Computed values

Formula & Symmetry & System & Theory & Remark & Result \\
\hline
Ba₂BN₂F & Pnma, no. 62 & Be_{B} center & r²SCAN with HSE06 band edges & - & unpaired electrons (charge 0) 1; unpaired electrons (charge -1) 0.00 \\
Tl₃Sc₃ZrTe₈ (thallium scandium zirconium telluride) & R-3m, no. 166 & - & r²SCAN+rVV10 & - & field gradient Vzz (Zr) -1.80 ×10²¹ V/m²; field gradient's asymmetry (Zr) 0.00; quadrupole coupling size (Zr) 7.67 MHz; highest NQR line (Zr) 2.30 MHz \\
Ni2ZrSnO6 & R3 & neutral Sn vacancy, 40-atom cell & DFT (r2SCAN) & not the ground state & net spin moment of the cell 12 μB; largest spin moment on one atom 1.636 μB \\
SiF₄ & I-43m, no. 217 & - & r²SCAN+D3(BJ) & - & shear modulus (Hill average) 4.80 GPa; Young's modulus (Hill average) 12.45 GPa; elastic constant C11 12.08 GPa; elastic constant C12 9.19 GPa; elastic constant C44 10.09 GPa \\
B3 BeSe & - & Seᵢ center & r²SCAN with HSE06 band edges & - & transition level above valence band (+2/+1) 0.30 eV; transition level below conduction band (+2/+1) 3.19 eV; transition level above valence band (+1/0) 0.58 eV; transition level below conduction band (+1/0) 2.92 eV \\
intermetallic CrIrGa₂ & Fm-3m, no. 225 & - & DFT (r2SCAN) & - & interband ε2 (0.5 eV) 37; interband ε2 (0.75 eV) 30; interband ε2 (1 eV) 22; interband ε2 (1.25 eV) 19; interband ε2 (1.5 eV) 18; interband ε2 (2 eV) 15 \\
BaIn₂O₄ (barium indium oxide) & P2₁/m, no. 11 & V_{O} center, site 2e at 0.64 0.25 0.07, in the growth that favours it most & r²SCAN with HSE06 band edges & further charges may be stable & formation energy with Fermi level at valence band top (charge +2) -4.12 eV; formation energy with Fermi level at valence band top (charge +1) -1.49 eV; formation energy with Fermi level at valence band top (charge 0) 1.32 eV \\
CoGeAsO₆ & C2/c, no. 15 & - & r²SCAN+U & - & magnetic moment 0.00 μB/atom \\
Po₂Se₃ & C2/m, no. 12 & - & r²SCAN+rVV10 & - & states at Fermi level with spin-orbit coupling 0.31 per eV per atom \\
K₂CdMnBr₆ (potassium cadmium manganese bromide) & P2₁/c, no. 14 & - & r²SCAN+U+rVV10 & - & magnetic moment 0.00 μB/atom \\
Sr₂PO₃N & Pnma, no. 62 & Li_{Sr} center, site 4c at 0.16 0.25 0.58 & r²SCAN with HSE06 band edges & further charges may be stable & zero phonon line (electron capture at charge 0) 3.98 eV; relaxation energy (electron capture at charge 0) 1.26 eV; emission peak if radiative (electron capture at charge 0) 2.72 eV; emission width at 300 K (electron capture at charge 0) 0.75 eV \\
intermetallic Sc₃TiGa₁₂ & P4/mmm, no. 123 & - & DFT (r2SCAN) & - & field gradient Vzz (Ti) -1.10 ×10²¹ V/m²; field gradient's asymmetry (Ti) 0.00; quadrupole coupling size (Ti) 6.56 MHz; highest NQR line (Ti) 1.41 MHz \\
Ca2CoTaO6 & P21/m & - & DFT (r2SCAN) & - & shear modulus 88 GPa; Young's modulus 226 GPa \\
La₄SnSe₃ (lanthanum tin selenide) & I4/mmm, no. 139 & - & rev-vdW-DF2 & - & density of states within about 0.4 eV of the Fermi level 0.415 states/eV per atom \\
Ba₅Te₄I & Immm, no. 71 & - & r²SCAN+rVV10 & - & mean Bader charge (Ba) 1.36 e; mean Bader charge (Te) -1.47 e; mean Bader charge (I) -0.90 e \\
La2Pt6Ge & C2/m & - & DFT (r2SCAN) & - & bulk modulus 158 GPa \\